DFT results

formula  space group  theory  cell volume V (hexagonal axes, 30 atoms) [Å³]
InGa₃BBi₅  R3m  HSE06  927.4